DFT results

Q: What does r²SCAN+rVV10 give for RuNF$_{2}$ in C2/c, No. 15?
A: The cell volume V (Z = 8) is 384.0 Å³ and the volume per atom is 12.00 Å³.

Q: What does r²SCAN+rVV10 give for AgFeCl5 in C2/c?
A: The conventional cell volume is 730.8 Å³ and the number of formula units Z is 4.